Q: What does r²SCAN give for ScZn2Al (space group Cmcm)?
A: The width of the hyperbolic frequency range is 0.00 eV and the mean interband ε″ (800–2500 nm) is 38.